Calculated properties

- Be2BrCl3 (No. 8): r2SCAN+D3(BJ) density 2.458 g/cm³, mean distance to the nearest neighbour 2.053 Å, lattice constant a 11.20 Å, lattice constant b 5.277 Å, β of the conventional cell 117.3 °, mean distance from Br to its 2 nearest neighbours 2.189 Å
- WOsB (C2/m): r²SCAN density 18.13 g/cm³, energy above competing phases 59 meV/atom, cohesive energy 7.62 eV/atom, states at Fermi level 0.43 per eV per atom
- potassium manganese oxide KMn3O6 (No. 8): r2SCAN+U density 3.53 g/cm³, energy above competing phases 8 meV/atom
- MgIr2Zn intermetallic (No. 225): r²SCAN density 14.00 g/cm³, cohesive energy 4.58 eV/atom, states at Fermi level 0.81 per eV per atom
- iron indium sulfide FeInS3 (No. 63): r²SCAN density 4.33 g/cm³, cohesive energy 3.77 eV/atom
- cobalt manganese germanide Co2MnGe (No. 225): GGA-PBE density 8.66 g/cm³, energy above competing phases -46 meV/atom, cohesive energy 4.65 eV/atom, states at Fermi level 0.33 per eV per atom
- SrHf3P4 (R-3m): r²SCAN density 7.73 g/cm³, energy above competing phases 30 meV/atom, cohesive energy 5.69 eV/atom, states at Fermi level 0.26 per eV per atom
- Re3S4Cl (No. 2): GGA-PBE density 6.35 g/cm³, energy above competing phases 15 meV/atom, cohesive energy 5.27 eV/atom
- Na5Cu2Ni3O10 (C2/m): r2SCAN+U density 4.85 g/cm³, energy above competing phases 27 meV/atom
- Zr3ScRu4 intermetallic (No. 229): GGA-PBEsol density 9.027 g/cm³, mean distance to the nearest neighbour 2.785 Å, lattice constant a 6.431 Å, mean distance from Zr to its 8 nearest neighbours 2.785 Å, mean distance from Sc to its 8 nearest neighbours 2.785 Å
- NiBe3 intermetallic (No. 123): r²SCAN density 4.25 g/cm³, cohesive energy 4.28 eV/atom, states at Fermi level 0.26 per eV per atom
- nickel iron selenide NiFe2Se3 (No. 59): GGA-PBEsol density 6.26 g/cm³, states at Fermi level 0.75 per eV per atom
- LaSI (Pnma): GGA-PBE density 5.60 g/cm³, energy above competing phases 91 meV/atom, cohesive energy 4.74 eV/atom [expt.: LaSI (orthorhombic, Pbca): density 5.18 g/cm³ (X-ray density)]
- Rb10Cd2O7 (R-3): r²SCAN density 4.03 g/cm³, energy above competing phases 92 meV/atom, cohesive energy 2.65 eV/atom
- La4BiO4I (No. 12): r2SCAN+rVV10 density 6.96 g/cm³, energy above competing phases -46 meV/atom, cohesive energy 6.35 eV/atom
- rubidium potassium telluride RbKTe2 (No. 26): r2SCAN+rVV10 density 4.28 g/cm³, energy above competing phases 6 meV/atom, cohesive energy 2.71 eV/atom
- sodium lead telluride Na2Pb2Te3 (No. 166): r²SCAN density 5.97 g/cm³, energy above competing phases 39 meV/atom, cohesive energy 2.82 eV/atom
- monoclinic LiMnO2 (No. 12): r2SCAN+U density 4.22 g/cm³ [expt.: LiMnO2 (orthorhombic, Pmmn): density 4.2 g/cm³]
- manganese aluminum oxide MnAl3O6 (No. 2): GGA-PBE density 3.78 g/cm³, energy above competing phases 55 meV/atom, cohesive energy 5.88 eV/atom
- chromium platinum germanide CrPt6Ge (No. 121): GGA-PBE density 17.52 g/cm³, energy above competing phases 39 meV/atom, cohesive energy 5.38 eV/atom, states at Fermi level 0.89 per eV per atom
- sodium nickel copper phosphide NaNiCuP2 (No. 119): r²SCAN density 4.87 g/cm³, energy above competing phases 25 meV/atom, cohesive energy 3.73 eV/atom, states at Fermi level 0.39 per eV per atom
- potassium lutetium titanium oxide KLuTi2O6 (No. 26): r2SCAN+U density 5.90 g/cm³, energy above competing phases 22 meV/atom
- scandium uranium oxide ScUO4 (No. 140): r²SCAN density 8.15 g/cm³, energy above competing phases 14 meV/atom, cohesive energy 7.15 eV/atom
- CoSeBr (No. 59): r2SCAN+rVV10 density 5.76 g/cm³, energy above competing phases 96 meV/atom, cohesive energy 3.46 eV/atom, states at Fermi level 0.18 per eV per atom
- Hg7O6Cl2 (No. 2): r2SCAN+rVV10 density 9.58 g/cm³, energy above competing phases 33 meV/atom, cohesive energy 2.17 eV/atom
- hafnium tantalum carbide HfTaC (No. 156): rev-vdW-DF2 density 13.88 g/cm³, energy above competing phases 80 meV/atom, states at Fermi level 1.07 per eV per atom
- sodium aluminum fluoride NaAl2F7 (No. 59): r2SCAN+rVV10 density 2.98 g/cm³, cohesive energy 5.15 eV/atom
- titanium molybdenum boride TiMo2B4 (No. 71): r²SCAN density 7.06 g/cm³, energy above competing phases 25 meV/atom, cohesive energy 6.57 eV/atom, states at Fermi level 0.36 per eV per atom
- BiBr2F (No. 36): optB86b-vdW density 5.76 g/cm³
- Tc3Rh (Pmmn): r²SCAN density 11.76 g/cm³, cohesive energy 6.21 eV/atom, states at Fermi level 0.844 per eV per atom
- CuFe2S3 (Cc): r²SCAN density 4.00 g/cm³, energy above competing phases 18 meV/atom, cohesive energy 4.22 eV/atom [expt.: CuFe2S3 (cubanite, Pnma): density 4.1 g/cm³]
- gamma-Cu3Sn (No. 225): r²SCAN density 9.13 g/cm³, energy above competing phases 89 meV/atom, cohesive energy 3.65 eV/atom, states at Fermi level 0.20 per eV per atom [expt.: Cu3Sn (orthorhombic Cu3Ti type, Pmmn): density 8.9 g/cm³]